Compound  Space group  Case  Method  Result
intermetallic Sc<sub>18</sub>Hf<sub>4</sub>Zn<sub>41</sub>  P3, No. 143  neutral Hf-site vacancy (V<sub>Hf</sub>)  r²SCAN  change in net spin moment caused by a single vacancy 0.00 μ_B
intermetallic TiTa<sub>6</sub>Nb  Amm2, No. 38  -  r²SCAN  logarithmic volume derivative of the magnetic moment 13.5; modulus of hydrostatic compression 174 GPa
Zr3NbN3  Cmcm  (110) surface, 12.6 Å film  PET-OMat-S (machine-learned potential)  surface formation energy 2.43 J m⁻²
intermetallic FeBe<sub>3</sub>  P3m1, No. 156  -  r²SCAN  V/N 8.5 Å3/atom